Simulation summary

At the DFT (r2SCAN) level, Hf6AuAs2 [P-62m] shows a CIELAB lightness L* of 78, an a* of -1, a CIE 1976 b* coordinate of 4 and a chroma in the CIE L*a*b* colour space of 4. According to hybrid DFT (HSE06), a Si-for-Ga substitution (Si_Ga) in ordered In0.25Ga0.75N [P3m1] (on the 1b lattice site, (x, y, z) = (1/3, 2/3, 0.74)) has a (1+/0) CTL above the VBM of 1.84 eV and a donor ionization energy (1+/0) of 0.02 eV. According to DFT (r2SCAN), RuMn2CoN4 [P1] has an ωp of 1.83 eV, an rms electron group velocity at EF of 1.77 ×10⁵ m/s, a bulk resistivity × electron mean free path of 28.0 ×10⁻¹⁶ Ω m², a plasma frequency along the direction where it is lowest of 1.37 eV, an ωp,max of 2.16 eV and a product of resistivity and electron mean free path along the most favourable axis of 20.9 ×10⁻¹⁶ Ω m². According to DFT (r2SCAN), CaMoN3 [C2/m] has a second-order elastic constant C11 of 148 GPa, a second-order elastic constant C12 of 84.1 GPa, a second-order elastic constant C13 of 60.9 GPa, a second-order elastic constant C22 of 225 GPa, a second-order elastic constant C23 of 98.1 GPa and a second-order elastic constant C33 of 199 GPa. According to r2SCAN+rVV10, CoSc6Br10 [P-1] has a theoretical direct gap Eg^dir of 0.48 eV. At the DFT (r2SCAN) level, Ni2YSi [Pnma] shows a second-order elastic constant C11 of 210 GPa, a second-order elastic constant C12 of 105 GPa, a second-order elastic constant C13 of 100 GPa, a second-order elastic constant C22 of 236 GPa, a second-order elastic constant C23 of 95.7 GPa and a second-order elastic constant C33 of 200 GPa. At the DFT (r2SCAN) level, ordered In0.75Ga0.25N [I-42m] shows a single-crystal elastic constant C44 of 98.38 GPa, an isotropic Poisson ratio (VRH) of 0.309, a calculated Vickers hardness (empirical relation) of 9.935 GPa, a speed of sound (longitudinal, polycrystalline) of 5.950 km s⁻¹, a shear sound speed (polycrystalline) of 3.125 km s⁻¹ and a θD from elastic constants of 426.8 K. According to DFT (PBEsol), InAu4Y [Cmmm] has a wavenumber of the lowest-lying optical phonon at the Brillouin zone centre (negative if imaginary) of 30.91 cm^-1, an EPC constant λ of 0.407 and a mean free path of electrons at 300 K of 8.040 nm. According to DFT (r2SCAN), Ca8Pt2In [C2/m] has a volume-specific absorption cross-section σ_abs/V of a small sphere in H₂O (400–700 nm) of 40 μm²/μm³ and a volume-specific absorption cross-section σ_abs/V of a small sphere in H₂O (700–1350 nm) of 6.4 μm²/μm³. At the r2SCAN+U level, PdFeF6 [R-3] shows a μ_Fe of 3.99 μB and a μ_Pd of -0.57 μB. According to DFT (r2SCAN), Ga6Mn [P21/m] has a n(Mn 3d) per atom summed over filled states of 5.8, a DOS-weighted average of E − EF over occupied Mn 3d states of -2.58 eV, a n(Ga 4s) per atom summed over filled states of 1.1, a DOS-weighted average of E − EF over occupied Ga 4s states of -6.05 eV, a n(Ga 4p) per atom summed over filled states of 2.0 and a DOS-weighted average of E − EF over occupied Ga 4p states of -3.75 eV. At the DFT (r2SCAN) level, KHAs2O6 [P21/c] shows a mean net atomic charge of K from Bader analysis of 0.90 e, a mean net atomic charge of H from Bader analysis of 0.64 e, a mean net atomic charge of As from Bader analysis of 2.87 e and a mean net atomic charge of O from Bader analysis of -1.21 e. According to DFT (r2SCAN), ScNbAs [P4/nmm] has a volume per atom of 18 Å3/atom. At the DFT (r2SCAN) level, In4NiCa [Cmcm] (remark: metallic, and in good metals electrons carry most of the heat) shows an electronic thermal conductivity κe at 300 K estimated using the Wiedemann-Franz law of 53 W/mK, a ratio of bulk modulus to shear modulus of 1.92, a longitudinal sound velocity of 3.89 km s⁻¹, a speed of sound (transverse waves) of 2.16 km s⁻¹, an average acoustic velocity of 2.40 km s⁻¹, a ΘD of 254 K and a minimum phonon thermal conductivity of 0.57 W/mK. At the r2SCAN + SOC level, PdSeO3 [P21/m] (remark: The undoped crystal's own electrons and holes change the coefficient by 10 μV/K or more up to 10¹⁸ per cm³ at 900 K, and the second set's often at heavier doping and lower temperature too. Those values hang on the gap, and on giving electrons and holes the same relaxation time. r2SCAN usually makes a gap too narrow. HSE06 gives these bands a gap of 2.80 eV) shows an undoped Seebeck coefficient at 900 K in the density-of-states scattering model of 195 uV/K. According to hybrid DFT (HSE06), CaY2Te3 [P-3m1] has a theoretical Eg of 0.0 eV.